Formula, Symmetry, Method, Quasiparticle weight at valence top, Quasiparticle weight at conduction bottom
Ag₂ZnSnTeS₃, "Cm, no. 8", GW (G₀W₀@r2SCAN), 0.73, 0.76
CuMnVO₄, "Cmcm, no. 63", GW (G₀W₀@r2SCAN), 0.62, 0.66
CuNi₃O₄, "Cmmm, no. 65", GW (G₀W₀@HSE06), 0.77, 0.73
LaAsO4, I41/a, GW (G₀W₀@r2SCAN), 0.78, 0.81